r²SCAN gives Ba2Pd5P (space group I4mm, no. 107) a hull distance of 59 meV per atom, a cohesive energy of the solid of 4.20 eV/atom, an electronic density of states at the Fermi level N(E_F) of 0.23 per eV per atom, a γ_band of 4.40 mJ/(mol K²) and a crystal density of 7.73 g cm⁻³.
r²SCAN gives CrNi14Ir (space group Amm2, no. 38) a hull distance of 57 meV per atom, a cohesive energy of the solid of 4.71 eV/atom, an electronic density of states at the Fermi level N(E_F) of 1.10 per eV per atom, a γ_band of 41.4 mJ/(mol K²), a crystal density of 10.08 g cm⁻³ and an energy of formation including the spin-orbit interaction of 0.024 eV/atom.
r²SCAN gives Hf2C (space group Fd-3m) a hull distance of 8 meV per atom, a cohesive energy of the solid of 7.55 eV/atom, an electronic density of states at the Fermi level N(E_F) of 0.32 per eV per atom, a γ_band of 2.28 mJ/(mol K²), a crystal density of 12.41 g cm⁻³ and an energy of formation including the spin-orbit interaction of -0.768 eV/atom.
r²SCAN predicts that CoInSn3 (space group C2/m) has a hull distance of 130 meV per atom, a cohesive energy of the solid of 3.25 eV/atom, an electronic density of states at the Fermi level N(E_F) of 0.41 per eV per atom, a γ_band of 4.80 mJ/(mol K²), a crystal density of 7.89 g cm⁻³ and an energy of formation including the spin-orbit interaction of 0.129 eV/atom.
r²SCAN gives Ti2Fe3Ge2 (space group R3m, no. 160) a hull distance of 190 meV per atom, a cohesive energy of the solid of 4.70 eV/atom, an electronic density of states at the Fermi level N(E_F) of 0.23 per eV per atom, a γ_band of 3.71 mJ/(mol K²) and a crystal density of 7.23 g cm⁻³.
r²SCAN predicts that SrPdCuGe2 (space group I-4m2, no. 119) has a hull distance of 13 meV per atom, a cohesive energy of the solid of 4.06 eV/atom, an electronic density of states at the Fermi level N(E_F) of 0.46 per eV per atom, a γ_band of 5.35 mJ/(mol K²) and a crystal density of 6.97 g cm⁻³.
r²SCAN predicts that Ba5PtN (space group C2/c) has a hull distance of 77 meV per atom, a cohesive energy of the solid of 3.46 eV/atom, an electronic density of states at the Fermi level N(E_F) of 0.56 per eV per atom, a γ_band of 9.17 mJ/(mol K²), a crystal density of 4.19 g cm⁻³ and an energy of formation including the spin-orbit interaction of -0.486 eV/atom.
r²SCAN predicts that V2Pd6Au (space group Fmmm, no. 69) has a hull distance of 16 meV per atom, a cohesive energy of the solid of 4.39 eV/atom, an electronic density of states at the Fermi level N(E_F) of 0.41 per eV per atom, a γ_band of 8.73 mJ/(mol K²), a crystal density of 11.52 g cm⁻³ and an energy of formation including the spin-orbit interaction of -0.247 eV/atom.